Calculated properties

According to r2SCAN, ThScSb in I4/mmm has a total magnetic moment of 0.00 μB/formula unit.
At the r2SCAN level, Hf24Ge7SiO64 in P-42m shows a magnetic moment per formula unit of 0.00 μB.
According to PBE, CrFeNiCu in P4mm (remark: another spin order may be lower) has a magnetic moment of 2.32 μB/formula unit.
According to PBE, SnReS2Se2 in P3m1 (remark: another spin order may be lower) has a total magnetization of 0.89 μB per formula unit.
According to r²SCAN+U, CuCrTiO4 in P4122 has a net moment per formula unit of 0.00 μB.
At the r²SCAN+rVV10 level, beta-Li2ZrCl6 in C2/m shows a total spin moment of 0.00 μB/formula unit.
According to r²SCAN+rVV10, Ba3Co(CN)3 in P63/m has a net magnetic moment per f.u. of 0.00 Bohr magnetons.
According to r2SCAN, Sc5SeS5 in C2/m has a total spin moment of 0.00 μB/formula unit.
At the PBEsol level, LuCo2As2 in I4/mmm (remark: another spin order may be lower) shows a net moment of 1.37 μB/formula unit.
According to r2SCAN, CaSnN2 in R-3m has a net moment per formula unit of 0.00 μB.
According to r2SCAN, AuIn2AsTe2 in I-42m has a total spin moment per formula unit of 0.00 μB.
At the LDA level, CaMnBr4Cl2 in C2 (remark: another spin order may be lower) shows a total magnetic moment of 3.00 μB per formula unit.
According to r2SCAN, LaNi2As2 in P4/nmm has a magnetic moment of 0.00 μB/formula unit.
At the r2SCAN level, HfTaN2 in P4/mmm shows a total spin moment of 0.00 μB/formula unit.
At the PBEsol level, MnRhSi in Pnma shows a net moment of 3.32 μB/formula unit.
According to r²SCAN+rVV10, P2O3 in P21 has a net magnetic moment of 0.00 μB per formula unit.
According to r2SCAN, BeSc2SiO6 in P21/c has a net moment per formula unit of 0.00 μB.
At the r²SCAN+rVV10 level, (CO2)(PF5)2 in R-3m shows a magnetic moment per formula unit of 0.00 μB.
At the r2SCAN level, CrFe4Al3 in P4/mmm shows a magnetic moment per formula unit of 0.00 μB.
At the PBE0 level, BaMg(TeO3)2 in Pnma shows a total magnetic moment of 0.00 μB per formula unit.
According to PBE, NaMoReO6 in F-43m has a total magnetic moment of 0.00 μB/formula unit.
According to r2SCAN, BiReO4 in Cmcm has a magnetic moment per formula unit of 0.00 μB.
At the r²SCAN+U level, MnOsSb2O6 in P21/c shows a magnetic moment of 3.0 μB/formula unit.
According to PBEsol, Ti4Cr2AlSn in P-4m2 has a magnetic moment per formula unit of 0.95 μB.
According to PBEsol, ScTaMn4 in P4/mmm (remark: another spin order may be lower) has a total magnetic moment of 2.05 μB/formula unit.
According to PBE, Mn16HgAl12 in I-43m (remark: another spin order may be lower) has a net magnetic moment of 46.60 μB/formula unit.
According to r²SCAN+rVV10, Ba5W2O11 in Immm has a total spin moment of 0.00 μB/formula unit.
According to r2SCAN, Ca4SnSiO4 in Pmn21 has a magnetic moment of 0.00 μB per formula unit.
At the r2SCAN level, Ca2Pt2Ag in Immm shows a magnetic moment per formula unit of 0.00 μB.
According to r2SCAN, BaAu4 in Cmcm has a total spin moment of 0.00 μB per formula unit.
At the PBEsol+SOC level, HoNi3B2 in P6/mmm (remark: not the ground state) shows a total spin moment of 3.62 μB per formula unit.
According to HSEsol, Al2GeS in I-42d has a total magnetic moment per formula unit of 0.00 μB.